{"compound": "tetragonal BiGa2S4", "space_group": "P4/nnc, no. 126", "system": "substitutional P on the S site", "method": "HSE06", "transition level above valence band (+1/0) [eV]": 0.69, "transition level below conduction band (+1/0) [eV]": 2.61, "transition level above valence band (0/-1) [eV]": 0.79, "transition level below conduction band (0/-1) [eV]": 2.51}
{"compound": "Sr4Ta2O9", "space_group": "P63/m", "system": "Ta on Sr's site, site 2b at 0 0 0", "method": "r2SCAN with HSE06 band edges", "remark": "From another starting structure this defect rearranged the whole cell, so a lower form exists, its energies are upper limits, and its levels may be wrong", "transition level above valence band (0/-1) [eV]": 4.98, "transition level below conduction band (0/-1) [eV]": 0.91, "transition level above valence band (-1/-3) [eV]": 5.46}
{"compound": "triclinic GeAt4O12", "space_group": "P-1, no. 2", "system": "substitutional Tb on the At site, 2i position, fractional coordinates 0.01, 0.72, 0.33", "method": "r2SCAN with HSE06 band edges", "remark": "further charges may be stable; 4f levels left out", "transition level above valence band (0/-2) [eV]": 1.36, "transition level below conduction band (0/-2) [eV]": 1.94}
{"compound": "baddeleyite-type TiO2", "space_group": "P2_1/c, no. 14", "system": "substitutional F on the O site, atomic position 4e: 0.44, 0.18, 0.65", "method": "DD-RSH-CAM", "remark": "further charges may be stable", "transition level above valence band (+1/0) [eV]": 3.24}